Simulation summary

At the r²SCAN+rVV10 level, Tm5Sb3 (Pnma, #62) shows an interband contribution to ε_2 at 0.5 eV of 58, an interband contribution to ε_2 at 0.75 eV of 33, an interband contribution to ε_2 at 1 eV of 21, an interband contribution to ε_2 at 1.25 eV of 19, an interband contribution to ε_2 at 1.5 eV of 18 and an interband contribution to ε_2 at 2 eV of 11.
At the r2SCAN meta-GGA level, Zr2TiRu3 (P4/mmm, #123) shows an interband contribution to ε_2 at 3 eV of 28 and an interband contribution to ε_2 at 5 eV of 16.
At the r2SCAN meta-GGA level, CaIn4Sn (Cmcm, #63) shows an interband contribution to ε_2 at 3 eV of 7.3 and an interband contribution to ε_2 at 5 eV of 2.8.
According to r2SCAN meta-GGA, ZnAl3 (Pm-3m, #221) has an interband contribution to ε_2 at 3 eV of 8.3 and an interband contribution to ε_2 at 5 eV of 1.3.
According to r2SCAN meta-GGA, Ti3Mo2Pt (Cmmm) has an interband contribution to ε_2 at 0.5 eV of 94, an interband contribution to ε_2 at 0.75 eV of 63, an interband contribution to ε_2 at 1 eV of 61, an interband contribution to ε_2 at 1.25 eV of 46, an interband contribution to ε_2 at 1.5 eV of 32 and an interband contribution to ε_2 at 2 eV of 25.
At the r2SCAN meta-GGA level, W3NiB3 (Cmcm, #63) shows an interband contribution to ε_2 at 3 eV of 16 and an interband contribution to ε_2 at 5 eV of 13.
At the r2SCAN meta-GGA level, Rh5PdZn6 (Cmmm) shows an interband contribution to ε_2 at 3 eV of 11 and an interband contribution to ε_2 at 5 eV of 4.7.
According to r2SCAN meta-GGA, SrIr2Zn3 (P6/mmm) has an interband contribution to ε_2 at 0.5 eV of 30, an interband contribution to ε_2 at 0.75 eV of 22, an interband contribution to ε_2 at 1 eV of 30, an interband contribution to ε_2 at 1.25 eV of 26, an interband contribution to ε_2 at 1.5 eV of 24 and an interband contribution to ε_2 at 2 eV of 15.
According to r²SCAN+rVV10, TiW2Se2S4 (P3m1, #156) has an interband contribution to ε_2 at 3 eV of 11 and an interband contribution to ε_2 at 5 eV of 10.
At the r2SCAN meta-GGA level, Au2TiIn (Fm-3m) shows an interband contribution to ε_2 at 3 eV of 15 and an interband contribution to ε_2 at 5 eV of 10.
At the r2SCAN meta-GGA level, PtIn5 (P2_1/m, #11) shows an interband contribution to ε_2 at 0.5 eV of 124, an interband contribution to ε_2 at 0.75 eV of 103, an interband contribution to ε_2 at 1 eV of 74, an interband contribution to ε_2 at 1.25 eV of 53, an interband contribution to ε_2 at 1.5 eV of 37 and an interband contribution to ε_2 at 2 eV of 24.
According to r2SCAN meta-GGA, Sc5AgAu4 (P4/mmm, #123) has an interband contribution to ε_2 at 0.5 eV of 68, an interband contribution to ε_2 at 0.75 eV of 24, an interband contribution to ε_2 at 1 eV of 9.0, an interband contribution to ε_2 at 1.25 eV of 5.5, an interband contribution to ε_2 at 1.5 eV of 5.9 and an interband contribution to ε_2 at 2 eV of 5.0.